Simulation summary

r²SCAN with HSE06 band edges run on OZn (P6_3mc), vanadium on the Zn site, Wyck. 2b, frac. coords. 1/3 2/3 0.83 (remark: further charges may be stable) finished: (2+/1+) double donor level above the valence band = 1.58 eV